## PdSnF6 in R-3m
DFT-LDA results
conventional cell volume (hexagonal axes): 289.5 Å³
number of atoms in the cell: 24